Calculations on Tl4Sc3PaTe8 [#166] with r²SCAN+rVV10 yield a N(E_F) with SOC of 0.31 per eV per atom. Calculations on NiMnTeS [#160] with r²SCAN+rVV10 yield a N(E_F) with SOC of 0.42 per eV per atom. With DFT (r2SCAN), we obtain for Heusler LuPd2Sn a N(E_F) with SOC of 0.40 per eV per atom. With DFT (r2SCAN), we obtain for Rh2WO6 [P42/mnm] a N(E_F) with SOC of 0.03 per eV per atom and a cohesive energy with SOC of 5.43 eV/atom. Calculations on CaSbTe2F [#129] with r²SCAN+rVV10 yield a N(E_F) with SOC of 0.017 per eV per atom. Calculations on Zr5Sn3Se [#193] with DFT (r2SCAN) yield a N(E_F) with SOC of 0.35 per eV per atom. With r²SCAN+rVV10, we obtain for SnTe3 [#63] a N(E_F) with SOC of 0.58 per eV per atom. Calculations on Cs4La3PaS8 [#166] with r²SCAN+rVV10 yield a N(E_F) with SOC of 0.46 per eV per atom. Calculations on ThB2C [#166] with DFT (r2SCAN) yield a N(E_F) with SOC of 0.17 per eV per atom. Calculations on Y3RhAl3Sn2 [P-62m] with DFT (r2SCAN) yield a N(E_F) with SOC of 0.27 per eV per atom. With DFT (r2SCAN), we obtain for La2MgIr4As3 [#115] a N(E_F) with SOC of 0.34 per eV per atom. With DFT (r2SCAN), we obtain for Y2Pd5Au [#139] a N(E_F) with SOC of 0.18 per eV per atom. With DFT (r2SCAN), we obtain for NbRhIrIn [I-4m2] a N(E_F) with SOC of 0.34 per eV per atom. With r²SCAN+rVV10, we obtain for Ba9Bi3N2 [P-3m1] a N(E_F) with SOC of 0.52 per eV per atom. With DFT (r2SCAN), we obtain for Y2Zn3Sn [#25] a N(E_F) with SOC of 0.62 per eV per atom. With DFT (r2SCAN), we obtain for La2InSn8 [#123] a N(E_F) with SOC of 0.52 per eV per atom. With DFT (r2SCAN), we obtain for LaPtAlGe2 [#107] a N(E_F) with SOC of 0.37 per eV per atom. Calculations on SrAuZn2Si [#107] with DFT (r2SCAN) yield a N(E_F) with SOC of 0.29 per eV per atom. Calculations on RhPtZn3Sn2 [#194] with DFT (r2SCAN) yield a N(E_F) with SOC of 0.33 per eV per atom. With DFT (r2SCAN), we obtain for NdYbS3 [#63] a N(E_F) with SOC of 0.24 per eV per atom. With DFT (r2SCAN), we obtain for YAu8Zn4 [#139] a N(E_F) with SOC of 0.32 per eV per atom. Calculations on Hf4ZnIn2 [#65] with DFT (r2SCAN) yield a N(E_F) with SOC of 0.60 per eV per atom. Calculations on NpMn2Ge2 [#139] with DFT (r2SCAN) yield a N(E_F) with SOC of 0.28 per eV per atom. With DFT (r2SCAN), we obtain for PtZnGa [#131] a N(E_F) with SOC of 0.37 per eV per atom. With DFT (r2SCAN), we obtain for TaNb2In [#65] a N(E_F) with SOC of 0.85 per eV per atom. With DFT (r2SCAN), we obtain for PdPtIn2 [#225] a N(E_F) with SOC of 0.31 per eV per atom. Calculations on PaPt2Al [#194] with DFT (r2SCAN) yield a N(E_F) with SOC of 0.67 per eV per atom. With DFT (r2SCAN), we obtain for Th2Cd3Pb3 [Pmmm] a N(E_F) with SOC of 0.55 per eV per atom. With DFT (r2SCAN), we obtain for Ag7Au2 [P-62m] a N(E_F) with SOC of 0.25 per eV per atom. With DFT (r2SCAN), we obtain for ZrNiIrGa [#119] a N(E_F) with SOC of 0.37 per eV per atom. With DFT (r2SCAN), we obtain for Y3Pt3Si2 [#62] a N(E_F) with SOC of 0.44 per eV per atom and a cohesive energy with SOC of 5.89 eV/atom. Calculations on ZnPtSbO6 [P-31c] with DFT (r2SCAN) yield a N(E_F) with SOC of 0.55 per eV per atom.